Within RPA@r2SCAN, ilmenite-type zinc metatitanate in R-3 (remark: doubtful: it includes the strain energy of another functional's geometry) is found to have an energy of formation of -2.62 eV/atom. As measured, ZnTiO3 (R-3) has a formation enthalpy of -2.681 eV/atom (298 K).